Computed values

Compound; Space group; Functional; Result
Ti3Pt; Pm-3n; HSE06; "cell volume V 125.9 Å³; number of atoms in the cell 8"
orthorhombic Al4 As3 Sb1; I212121, no. 24; MACE-MPA-0+D3(BJ) (machine-learned potential); "volume of the unit cell 767.6 Å³; number of formula units Z 4"
Ni2F5; C2/c; PBEsol; unit cell volume (28 atoms) 294.0 Å³
monoclinic Hg1 Se1 Te1 Zn1; C2, no. 5; PET-OMAD-S (machine-learned potential); conventional cell volume (32 atoms) 897.9 Å³
monoclinic Mn1 N2 Sc1; C2/m, no. 12; r2SCAN; "cell volume 169.0 Å³; number of formula units Z 4"
Ga5AlP6; P3m1; r2SCAN+rVV10; "unit cell volume 241.8 Å³; number of atoms in the cell 12; volume per atom 20.15 Å³"
trigonal Al3 Cu3 Ni2 Pd4; P3m1, no. 156; SevenNet-l3i5 (machine-learned potential); "cell volume V 160.7 Å³; number of formula units Z 1"
cubic Cu3 O12 Ru4; Im-3, no. 204; r2SCAN; "unit cell volume 395.6 Å³; number of atoms in the cell 38"
tetragonal Cd2 Cl7 Na3; I4/mmm, no. 139; vdW-DF-C09; "conventional cell volume 617.5 Å³; number of atoms in the cell 24"
cubic C1 Ti2; Fd-3m, no. 227; r2SCAN; "cell volume 640.6 Å³; number of atoms in the cell 48"
monoclinic Ge1 O18 Ta2 Zr6; C2/c, no. 15; r2SCAN; "unit cell volume 1307 Å³; number of atoms in the cell 108"
Y2NiGe3; P6/mmm; r2SCAN; "unit cell volume 235.0 Å³; number of formula units Z 2"
LaRuC2; Amm2; PET-OMAD-S (machine-learned potential); unit-cell volume (Z = 2) 118.8 Å³
C15 LaMg2; -; r2SCAN; "conventional cell volume 677.6 Å³; number of formula units Z 8; volume per atom 28.23 Å³"
alpha-cristobalite SiO2; -; BKS (force field); "unit cell volume 158.1 Å³; number of formula units Z 4"
tetragonal Hf1 Sb2 Sc1 Ti2; I4mm, no. 107; optB88-vdW; "unit cell volume 249.6 Å³; number of formula units Z 2; volume per atom 20.80 Å³"